When BaSr6Ca [C2/m, #12] is calculated with DFT-r2SCAN (remark: metallic, and in good metals electrons carry most of the heat), the ratio of bulk to shear moduli (K/G) is 2.34, the speed of sound (longitudinal) is 2.64 km s⁻¹, the shear-wave speed cs is 1.38 km s⁻¹, the mean acoustic wave velocity is 1.54 km s⁻¹, the Debye temperature is 120 K and the amorphous limit of the lattice thermal conductivity is 0.20 W/(m K).

We ran DFT-r2SCAN on Mg2Zn5Ga3 [Ibam, #72] and found that its cell volume per atom is 17.1 Å3/atom.

We ran DFT-r2SCAN on Sr3Ca12Mg [P4/mmm, #123] and found that its ρλ product along the least favorable axis is 27.4 ×10⁻¹⁶ Ω m².

When BaBi2F12 [P-1, #2] is calculated with SevenNet-l3i5+D3(BJ) (machine-learned potential), the isotropic shear modulus μ (Hill approximation) is 10.71 GPa, the polycrystalline Young's modulus (Hill) is 26.90 GPa and the νH is 0.255.

When Nd2Zn17 [R-3m, #166] is calculated with DFT-r2SCAN, the a-axis resistivity at 300 K is 19 μΩ·cm and the c-axis resistivity at 300 K is 16 μΩ·cm.

When RbAgSnBi2 [I4/mmm, #139] is calculated with DFT-r2SCAN, the density is 7.20 g/cm^3, the energy above the convex hull of competing phases is 121 meV atom⁻¹, the cohesive energy (E_coh) is 2.38 eV per atom and the density of states at the Fermi energy is 0.43 per eV per atom.

We ran DFT-HSE06 on a (100) slab of Nb2O2F3 [C2/c, #15] (terminated by half a plane of F over F and Nb, from the bulk band edges) and found that its surface ionization potential (IP) is 6.01 eV.

We ran DFT-PBEsol on CaCuC2 [Amm2, #38] and found that its calculated bandgap energy is 0.00 eV.